Calculated properties

PtTe (P42/mmc, tetragonal) was studied in r²SCAN+rVV10, where its electric field gradient Vzz at Te equals 12.6 ×10²¹ V/m² and its asymmetry parameter of the electric field gradient at Te equals 0.00.
Within DFT-HSE06, boron on the nitrogen site (B_N) in Hf4CN (I41md, tetragonal) (substituted fraction x = 1/6) is found to have a density of electronic states g(E) within roughly 0.4 eV on either side of the Fermi level of 0.369 states/eV per atom.
Co on Te's site in Bi2WO4(TeO3)2 (C2/c) (in the growth that favours it most) was studied in r²SCAN+rVV10 with HSE06 band edges (remark: further charges may be stable), where its defect formation energy E^f for a mid-gap Fermi level equals 2.01 eV.
In3ZnSc4 (P4/mmm, tetragonal) was studied in DFT-r2SCAN, where its worst-axis ρ0λ equals 70.7 ×10⁻¹⁶ Ω m².
Ag2TlAsCl6 (R3, rhombohedral) was studied in r²SCAN+rVV10, where its effective mass of holes in the a–b plane equals 2.2 m_e and its effective hole mass along the crystallographic c axis equals 1.7 m_e.
Within r²SCAN+rVV10 with HSE06 band edges, a cubic ErSb (100) contact on cubic HfO2 (111) (remark: this method failed a lab check: a barrier's change between two metals on one substrate; 4f levels left out) is found to have an electron barrier height of 1.19 eV and a hole barrier height of 4.24 eV.
AlGaLa2O6 (R-3, rhombohedral) (temperature: 300) was studied in DFT-r2SCAN, where its largest principal value of the r2SCAN BTE lattice thermal conductivity tensor at room temperature equals 5.51 W/m·K, its isotopically pure average lattice thermal conductivity at room temperature (r2SCAN, BTE) equals 4.75 W/m·K, its four-phonon contribution to the total scattering rate of heat-carrying phonons at room temperature (BTE, r2SCAN) equals 12.9 %, its Λ50 at room temperature (phonon BTE, r2SCAN) equals 4.6 nm, its κL along a at room temperature (BTE, r2SCAN) equals 4.36 W/m·K and its lattice thermal conductivity along the b axis at room temperature (BTE, r2SCAN) equals 4.36 W/m·K.
Within DFT-r2SCAN, IrRuO3 (P-1, triclinic) is found to have a calculated density of 10.34 g/cc, an energy above the lowest-energy combination of other phases of 117 meV atom⁻¹, a cohesive energy (E_coh) of 5.28 eV atom⁻¹ and a DOS at the Fermi level of 0.48 per eV per atom.